DFT results

Compound; Symmetry; Method; Result
MoSi2-type ZnTi2; I4/mmm; SCAN; "conventional cell volume (Z = 2) 95.37 Å³; volume per atom 15.89 Å³"
PdHfMg; P4/nmm; SevenNet-l3i5 (machine-learned potential); "conventional cell volume 114.2 Å³; number of atoms in the cell 6"
Nb8C7N; P-3m1; SevenNet-0 (machine-learned potential); "conventional cell volume 181.8 Å³; number of formula units Z 1; volume per atom 11.36 Å³"
Cu4Au2Pt3; C2/m; PET-OMat-S (machine-learned potential); "conventional cell volume 261.4 Å³; number of formula units Z 2"
Ti3Zr2Ba2O12; R-3; GGA-PBEsol; "conventional cell volume (hexagonal axes) 716.3 Å³; number of formula units Z 3"
NiRu4Y5; P4/mmm; r2SCAN+rVV10; "conventional cell volume 192.0 Å³; number of formula units Z 1"
WLaN3; Cmcm; DFT-LDA; "conventional cell volume 293.1 Å³; number of formula units Z 4"
ordered Zr0.5Ti0.5C; Pmmn; r2SCAN meta-GGA; conventional cell volume (8 atoms) 93.43 Å³
Ti2SiGe; Pm; PET-MAD-S 1.6 (machine-learned potential); "conventional cell volume 61.60 Å³; number of atoms in the cell 4"
CoMnLa2Si2; P-4m2; GGA-PBE; "conventional cell volume (6 atoms) 122.1 Å³; volume per atom 20.35 Å³"
β1-ZnNi; -; GGA-PBE; "conventional cell volume 24.20 Å³; number of atoms in the cell 2"
AgCaP; P-62m; DFT-LDA; "conventional cell volume (Z = 3) 167.7 Å³; volume per atom 18.63 Å³"
TlNaO2; R-3m; vdW-DF-cx; "conventional cell volume (hexagonal axes) 163.7 Å³; number of atoms in the cell 12; volume per atom 13.64 Å³"
V2GaO5; P-1; r2SCAN+U; "conventional cell volume (48 atoms) 492.5 Å³; volume per atom 10.26 Å³"
As2TeSe2; C2/m; rev-vdW-DF2; "conventional cell volume 513.0 Å³; number of atoms in the cell 20; volume per atom 25.65 Å³"
cubic NbC; -; WC; conventional cell volume (Z = 4) 88.13 Å³
FeCoP; P-62m; r2SCAN meta-GGA; conventional cell volume (Z = 3) 96.75 Å³
MnRuRhGe; F-43m; r2SCAN meta-GGA; "conventional cell volume 218.0 Å³; number of formula units Z 4; volume per atom 13.62 Å³"
In4HgP4S; Cm; r2SCAN+rVV10; "conventional cell volume (20 atoms) 510.6 Å³; volume per atom 25.53 Å³"
AlNiNd; P-62m; GGA-PBEsol; "conventional cell volume (Z = 3) 168.6 Å³; volume per atom 18.73 Å³"
AuKF4; I4/mcm; PET-MAD-S 1.6 (machine-learned potential); "conventional cell volume 406.8 Å³; number of formula units Z 4"
PbSn3Rh2; Fmm2; PET-MAD-S 1.6 (machine-learned potential); conventional cell volume (Z = 4) 490.0 Å³
KHF2; Pa-3; r2SCAN+rVV10; "conventional cell volume 243.8 Å³; number of atoms in the cell 16"
Al3Co4Ge; Pmmm; WC; "conventional cell volume 91.07 Å³; number of atoms in the cell 8"
ZnCu2SiS3Te; Cm; r2SCAN+rVV10; conventional cell volume (Z = 2) 313.3 Å³
hcp Ar; P6_3/mmc; rVV10; conventional cell volume (2 atoms) 67.31 Å³
Fe2SrBaO6; Fm-3m; DFT-LDA; "conventional cell volume 439.7 Å³; number of formula units Z 4; volume per atom 10.99 Å³"
P15S2; Pc; r2SCAN+D4; "conventional cell volume 1440 Å³; number of formula units Z 4"
Cu7Ge; Fm-3m; rSCAN; conventional cell volume (Z = 4) 380.8 Å³
MgZn3Se3Te; P3m1; GGA-PBEsol; conventional cell volume (8 atoms) 197.4 Å³
Al2In3P4Sb; Imm2; PET-OMAD-S (machine-learned potential); "conventional cell volume 497.3 Å³; number of atoms in the cell 20"
Mn2AuZn; P4/mmm; GGA-PBEsol; "conventional cell volume (Z = 1) 57.68 Å³; volume per atom 14.42 Å³"